First-principles data

Al4C2SeS [Pc] was studied in DFT (r2SCAN), where its cell volume equals 253.8 Å³ and its number of formula units Z equals 2.

Within r²SCAN+D3(BJ)-ATM, TiTaSe [P4/nmm] is found to have a cell volume of 110.6 Å³ and a number of formula units Z of 2.

Mo6Ag [Fmmm] was studied in DFT (PBEsol), where its cell volume (Z = 4) equals 434.2 Å³.

Within DFT (r2SCAN), ScTaGe [I4/mmm] is found to have a cell volume of 226.9 Å³ and a number of atoms in the cell of 12.

RuPdAs [F-43m] was studied in DFT (PBEsol), where its cell volume (Z = 4) equals 186.5 Å³.

Within DFT-LDA, CoCdSb2S2 [Pm] is found to have a cell volume (Z = 1) of 119.1 Å³.

Sr3Ga2As4 [C2/c] was studied in r²SCAN+rVV10, where its cell volume (Z = 4) equals 960.1 Å³.

In2AsPS6 [Pmmn] was studied in PET-OMAD-S (machine-learned potential), where its cell volume equals 464.7 Å³ and its number of formula units Z equals 2.

Within OFR2, BAl4Sb5 [Cm] is found to have a cell volume of 534.2 Å³ and a number of atoms in the cell of 20.

Within DFT (r2SCAN), BaPtAs [P-6m2] is found to have a cell volume (Z = 1) of 78.18 Å³ and a volume per atom of 26.06 Å³.

HfMo3Se2Te6 [P3m1] was studied in BEEF-vdW, where its cell volume (Z = 1) equals 320.8 Å³.

Within MS-B86bl, Sr2PtZn3Ga4 [P-4m2] is found to have a cell volume of 203.9 Å³ and a number of formula units Z of 1.

Hg3Ge3Si5O17 [P1] was studied in DFT (r2SCAN), where its cell volume equals 472.1 Å³ and its number of formula units Z equals 1.

BaCuInS3 [Pmn21] was studied in r²SCAN+rVV10, where its cell volume (Z = 2) equals 291.8 Å³.

Within DFT (r2SCAN), WMn2Sn [Fm-3m] is found to have a cell volume (Z = 4) of 223.1 Å³ and a volume per atom of 13.95 Å³.

Ti3NiSi4 [Pm] was studied in DFT (PBEsol), where its cell volume equals 109.9 Å³ and its number of formula units Z equals 1.